First-principles data

When GaYZn [P6₃/mmc, hexagonal] is calculated with r²SCAN, the mass per unit volume is 6.17 g cm⁻³, the energy above the convex hull of competing phases is 36 meV/atom, the cohesive energy per atom is 3.45 eV per atom and the total density of states (TDOS) at E_F is 0.58 per eV per atom.

When In₂KNa₄ [Pmmn, orthorhombic] is calculated with r2SCAN+rVV10, the mass per unit volume is 2.54 g cm⁻³, the energy above the convex hull of competing phases is 38 meV/atom, the cohesive energy per atom is 1.64 eV per atom and the total density of states (TDOS) at E_F is 0.43 per eV per atom.

When K₂NNbO₂ [Cmc2₁, orthorhombic] is calculated with r2SCAN+rVV10, the mass per unit volume is 3.03 g cm⁻³ and the cohesive energy per atom is 5.13 eV per atom.

When InPo₂Tl [I4/mcm, tetragonal] is calculated with r2SCAN+rVV10, the mass per unit volume is 8.87 g cm⁻³ and the cohesive energy per atom is 2.81 eV per atom.

We ran r2SCAN+rVV10 on NiScSn [Pnma, orthorhombic] and found that its mass per unit volume is 6.92 g cm⁻³, its cohesive energy per atom is 4.87 eV per atom and its total density of states (TDOS) at E_F is 0.44 per eV per atom.

When La₅Mg [Cmmm, orthorhombic] is calculated with r²SCAN, the mass per unit volume is 5.72 g cm⁻³, the energy above the convex hull of competing phases is 35 meV/atom and the total density of states (TDOS) at E_F is 1.36 per eV per atom.

We ran PBE on Rb2AgVSe4 [Fddd] and found that its mass per unit volume is 2.96 g cm⁻³, its energy above the convex hull of competing phases is 89 meV/atom and its cohesive energy per atom is 3.28 eV per atom.

We ran r²SCAN on FeNpSi₂ [P2₁/m, monoclinic] and found that its mass per unit volume is 8.78 g cm⁻³, its cohesive energy per atom is 5.11 eV per atom and its total density of states (TDOS) at E_F is 0.536 per eV per atom.